First-principles data

r2SCAN+U+rVV10 run on Cl6Cs2MnPd in Cmcm finished: cell volume V (Z = 4) = 1027 Å³
PBEsol run on Ir3Sc4 in R-3m finished: conventional cell volume (hexagonal axes, 21 atoms) = 381.6 Å³